Calculated properties

compound & symmetry & case & method & result \\
\hline
orthorhombic Na$_2$Pd$_3$O$_4$ & Immm & evaluated at temperature T = 300 K & r2SCAN meta-GGA & median group velocity of heat-carrying phonons along the direction of highest thermal conductivity 2.5 km/s; median heat-carrier lifetime in the most thermally conductive direction 11 ps \\
tetragonal TiAl$_3$ & I4/mmm & evaluated at temperature T = 300 K & r2SCAN meta-GGA & median heat-carrier speed in the least thermally conductive direction 3.2 km/s; median relaxation time τ of the heat carriers in the most thermally resistive direction 9.3 ps \\
monoclinic AlSbSe$_4$ & C2/m & evaluated at temperature T = 600 K & r2SCAN+rVV10 & median group velocity of heat-carrying phonons along the direction of highest thermal conductivity 2.1 km/s; median heat-carrier lifetime in the most thermally conductive direction 4.9 ps \\
tetragonal KCeSe$_4$ & P4/nbm & evaluated at temperature T = 300 K & r2SCAN+rVV10 & median heat-carrier speed in the least thermally conductive direction 1.1 km/s; median relaxation time τ of the heat carriers in the most thermally resistive direction 11 ps \\